formula & symmetry & system & method & remark & result & experiment \\
\hline
Ba2HgS3 & Pnma & - & r2SCAN+rVV10 & - & bulk modulus B_0 47 GPa & - \\
ScRe2/AlN(000-1) metal-semiconductor junction & - & - & r2SCAN meta-GGA & - & interfacial energy 1.77 J/m^2 & - \\
Y2PtAu3Al4 & P-4m2 & - & r2SCAN meta-GGA & - & Y 4d partial density of states at the Fermi level per eV per Y atom 0.80; Pt 5d partial density of states at the Fermi level per eV per Pt atom 0.32; Au 5d partial density of states at the Fermi level per eV per Au atom 0.090; Al 3p partial density of states at the Fermi level per eV per Al atom 0.36 & - \\
PdCo2PtIn2 & P3m1 & - & HSE12s & doubtful: the cells may differ in a second way, such as a distortion that only some of them made, so their differences needn't come from the stated change & total magnetic moment per atom 0.66 μB/atom & - \\
TiH2Cl3 & P63/mmc & - & r2SCAN+U+rVV10 & - & m_e* along c 4.3 mₑ & - \\
Sr2LaMg & P4mm & - & r2SCAN meta-GGA & - & La–Mg nearest-neighbor distance 3.42 Å; Sr–Mg nearest-neighbor distance 3.64 Å; Sr–La nearest-neighbor distance 3.97 Å & - \\
Ag(001) on an orthorhombic perovskite-structured CaSnO3(001) substrate & - & - & r2SCAN+rVV10 & this method failed a lab check: a work of adhesion's change between two substrates & interface separation energy 1.07 J/m^2; adhesion work (no more than twice the surface energy of the metal) 1.07 J/m^2; wetting angle 100 degrees & - \\
h-BN & P63/mmc & at 300 K & r2SCAN+rVV10 & - & phononic part of the thermal conductivity 200 W/(m·K); k_L (no isotope scattering) 250 W/(m·K); polycrystalline lattice thermal conductivity (100 nm grain size) 110 W/(m·K); phonon thermal diffusivity 110 mm²/s; isochoric heat capacity per unit volume 1.85 MJ/(m³ K); specific-heat-weighted anharmonic phonon linewidth in percent of frequency 0.46 & thermal conductivity = 25.12 W/(m K) (graphite-like, ceramic) \\
breyite (CaSiO3) & P-1 & O vacancy, site 2i at 0.41 0.38 0.41, in the growth that favours it most & r2SCAN with HSE06 band edges & further charges may be stable & formation energy in the +2 charge state with the Fermi level at the valence band maximum -5.09 eV; formation energy in the +1 charge state with the Fermi level at the valence band maximum -1.78 eV; formation energy in the 0 charge state with the Fermi level at the valence band maximum 1.31 eV & - \\
LaRhCu4 & Cmmm & - & r2SCAN meta-GGA & - & g(E_F) 0.31 per eV per atom & - \\
Ba6Te3SeI2 & C2/m & - & r2SCAN+rVV10 & - & cell volume per atom 41.2 Å^3/atom & - \\
Bi12SiO20 & I23 & - & BLYP & - & isotropic modulus of rigidity 14.3 GPa; polycrystalline Young's modulus E 38.1 GPa; orientation-averaged Poisson's ratio 0.332; C11 77.8 GPa; C12 17.8 GPa; C13 17.8 GPa & shear modulus = 33 GPa, Young's modulus = 84 GPa, Poisson's ratio = 0.28, C11 = 129.8 GPa, C12 = 29.7 GPa (cubic, single crystal, 298 K) \\
K2HgSnO4 & C2 & - & r2SCAN meta-GGA & - & E_above_hull 82 meV/atom; cohesive energy 3.49 eV atom⁻¹; theoretical density 5.42 g/cm3; heat of formation with spin-orbit effects included -1.392 eV atom⁻¹ & - \\
Na4P2O7 & P212121 & - & r2SCAN meta-GGA & - & E_above_hull 0.0 meV/atom; cohesive energy 4.80 eV atom⁻¹; theoretical density 2.63 g/cm3 & density = 2.534 g/cm³ (298 K) \\
a-Si0.64La0.22Mg0.08K0.06O1.72 & - & - & r2SCAN+rVV10 & a learned potential made the glass & mass per unit volume 3.48 g/cm3 & - \\
FeCoNi4 & Pmm2 & - & DFT (PBEsol) & - & total magnetic moment per atom 1.14 μB/atom & - \\